Simulation summary

According to AM05, HfPdSi (Pnma) has a unit-cell volume of 188.8 Å³, a number of atoms in the cell of 12 and a volume per atom of 15.73 Å³. According to DFT (r2SCAN), LiMg7 (P-6m2) has a unit-cell volume (Z = 1) of 177.0 Å³ and a volume per atom of 22.13 Å³.